Computed values

Task: estimate the r²SCAN+rVV10 shifted to the HSE06 gap result for AuTlI₃ [C2/m, #12].
Answer: calculated blueshift of the absorption onset from the bandgap 0.03 eV, direct-transition absorption coefficient α(589 nm) 30 per μm and photovoltaic efficiency limit of a 0.5 μm film from direct optical transitions 30.2 %

Q: What does r²SCAN shifted to the HSE06 gap give for Cu₂LiRb₃F₉ [P3̄m1, #164]?
A: The calculated blueshift of the absorption onset from the bandgap is 0.08 eV and the E_onset (direct absorption, α = 10/μm) is 1.08 eV.

Task: estimate the r²SCAN+rVV10 shifted to the HSE06 gap result for Sn₂Ca₃S₇ [P6₃, #173].
Answer: calculated blueshift of the absorption onset from the bandgap 0.58 eV, E_onset (direct absorption, α = 10/μm) 3.69 eV, direct-transition absorption coefficient α(589 nm) 0.00 per μm and photovoltaic efficiency limit of a 0.5 μm film from direct optical transitions 3.6 %

Q: What does r²SCAN shifted to the HSE06 gap give for CaAg2US4 [Cm]?
A: The calculated blueshift of the absorption onset from the bandgap is 0.01 eV, the E_onset (direct absorption, α = 10/μm) is 1.88 eV, the direct-transition absorption coefficient α(589 nm) is 8.7 per μm and the photovoltaic efficiency limit of a 0.5 μm film from direct optical transitions is 29.1 %.

Q: What does r²SCAN shifted to the HSE06 gap give for TlAg₂C₂O₆ [P1̄, #2]?
A: The calculated blueshift of the absorption onset from the bandgap is 0.06 eV, the E_onset (direct absorption, α = 10/μm) is 0.96 eV, the direct-transition absorption coefficient α(589 nm) is 10 per μm and the photovoltaic efficiency limit of a 0.5 μm film from direct optical transitions is 28.4 %.

Task: estimate the r²SCAN shifted to the HSE06 gap result for Zr₂NpNa₃N₆ [C2/m, #12].
Answer: calculated blueshift of the absorption onset from the bandgap 0.10 eV, E_onset (direct absorption, α = 10/μm) 2.57 eV, direct-transition absorption coefficient α(589 nm) 2.4 per μm and photovoltaic efficiency limit of a 0.5 μm film from direct optical transitions 18.0 %

Q: What does r²SCAN shifted to the HSE06 gap give for CaLi₄N₂ [I4₁/amd, #141]?
A: The calculated blueshift of the absorption onset from the bandgap is 0.23 eV, the E_onset (direct absorption, α = 10/μm) is 2.79 eV, the direct-transition absorption coefficient α(589 nm) is 0.00 per μm and the photovoltaic efficiency limit of a 0.5 μm film from direct optical transitions is 11.5 %.

Q: What does r²SCAN+U shifted to the HSE06 gap give for Ti₂VO₁₀P₂ [P2₁/c, #14]?
A: The calculated blueshift of the absorption onset from the bandgap is 0.07 eV, the E_onset (direct absorption, α = 10/μm) is 2.03 eV, the direct-transition absorption coefficient α(589 nm) is 12 per μm and the photovoltaic efficiency limit of a 0.5 μm film from direct optical transitions is 24.1 %.

Task: estimate the r²SCAN+rVV10 shifted to the HSE06 gap result for PtKRbSe₂ [Imm2, #44].
Answer: calculated blueshift of the absorption onset from the bandgap 0.69 eV, E_onset (direct absorption, α = 10/μm) 3.20 eV, direct-transition absorption coefficient α(589 nm) 0.00 per μm and photovoltaic efficiency limit of a 0.5 μm film from direct optical transitions 5.6 %

Q: What does r²SCAN+rVV10 shifted to the HSE06 gap give for Tb₂PrRb₃Te₆ [C2/m, #12] (remark: 4f levels left out)?
A: The calculated blueshift of the absorption onset from the bandgap is 0.82 eV, the E_onset (direct absorption, α = 10/μm) is 2.86 eV, the direct-transition absorption coefficient α(589 nm) is 0.00 per μm and the photovoltaic efficiency limit of a 0.5 μm film from direct optical transitions is 5.4 %.

Task: estimate the r²SCAN shifted to the HSE06 gap result for TlRbO₂ [R3̄m, #166].
Answer: calculated blueshift of the absorption onset from the bandgap 0.53 eV, E_onset (direct absorption, α = 10/μm) 3.25 eV, direct-transition absorption coefficient α(589 nm) 0.00 per μm and photovoltaic efficiency limit of a 0.5 μm film from direct optical transitions 10.8 %

Task: estimate the r²SCAN+rVV10 shifted to the HSE06 gap result for Ba3Sr3As4P2 [P-62m].
Answer: calculated blueshift of the absorption onset from the bandgap 0.75 eV, E_onset (direct absorption, α = 10/μm) 2.08 eV, direct-transition absorption coefficient α(589 nm) 11 per μm and photovoltaic efficiency limit of a 0.5 μm film from direct optical transitions 15.0 %